Computed values

Ba₂Pt₉Ag₂Zn₆ (R3̄m) by r²SCAN => E_f -0.60 eV per atom
MoB2 (P63/mmc) by GGA-PBE => E_f -0.35 eV per atom [experiment: MoB2 (phase not stated): formation enthalpy = -23 kcal/mol, or -0.332 eV/atom (298 K)]
TlPo2 (I4/mmm) by r2SCAN+rVV10 => E_f -0.09 eV per atom
Sr₂MnRu₃Ge₄ (C2) by GGA-PBE => E_f -0.37 eV per atom
NbOsB (P6̄2m) by r²SCAN => E_f -0.51 eV per atom
Mn₃Al (Pm3̄m) by r²SCAN => E_f -0.14 eV per atom
EuCuTeF (P4/nmm) by r²SCAN => E_f -2.06 eV per atom
V₆TcSi (Pm3̄) by r²SCAN => E_f -0.35 eV per atom
PbPtS (P2₁3) by GGA-PBE => E_f -0.34 eV per atom
Th₂SbON (Cmme) by HSE => E_f -2.37 eV per atom
RbKIBr (R3m) by GGA-PBE => E_f -1.63 eV per atom
rocksalt dysprosium monoarsenide by r²SCAN => E_f -1.82 eV per atom [experiment: formation enthalpy = -78.1 kcal/mol (NaCl structure)]
Nd₂MgSnO₆ (P2₁/c) by r²SCAN => E_f -3.04 eV per atom
CrSbTe (P2₁/c) by r2SCAN+rVV10 => E_f -0.18 eV per atom
K2UTcO6 (R-3m) by r²SCAN => E_f -2.42 eV per atom
LaZnGe (P6̄m2) by r²SCAN => E_f -0.79 eV per atom
Ni₂ZrAl (Fm3̄m) by GGA-PBE => E_f -0.61 eV per atom
KNpO₃ (Pm3̄m) by GGA-PBE => E_f -2.67 eV per atom
LiFeSe₂ (Pna2₁) by r²SCAN => E_f -0.79 eV per atom
Cs₃As₂Br₃F₆ (P321) by r2SCAN+rVV10 => E_f -2.15 eV per atom
Mn₇S₂Cl₁₀ (P3̄m1) by r2SCAN+U+rVV10 => E_f -1.52 eV per atom
Hf2ZrC2N (P-3m1) by GGA-PBE => E_f -1.27 eV per atom
CrCl₂ (chromium dichloride) (C2/m) by r2SCAN+rVV10 => E_f -1.45 eV per atom [experiment: CrCl2 (orthorhombic, Pnnm): formation enthalpy = -94.5 kcal/mol, or -1.37 eV/atom (298 K)]
Ti₂ON (I4₁/amd) by GGA-PBE => E_f -2.05 eV per atom
LaYC2I2 (Cm), sheet, 1 layer by WC (remark: doubtful: it includes the strain energy of another functional's geometry) => E_f -1.02 eV per atom
LaMg₂RuO₆ (R3̄) by r2SCAN+rVV10 => E_f -2.53 eV per atom
pilsenite (Bi₄Te₃) by r2SCAN+rVV10 => E_f -0.20 eV per atom
Ba₅Hf₃Sb₂O₁₅ (Cm), no spin by r²SCAN => E_f -3.06 eV per atom
Ta₂NbCN₂ (Amm2) by PET-OMAD-S (machine-learned potential) => E_f -0.99 eV per atom
Pt₂Ge₃ (P3̄m1) by LDA => E_f -0.24 eV per atom
LiMn₆Ge₆ (P6/mmm) by r²SCAN => E_f -0.16 eV per atom
Cs₂NaSbF₆ (R3m) by r²SCAN => E_f -2.69 eV per atom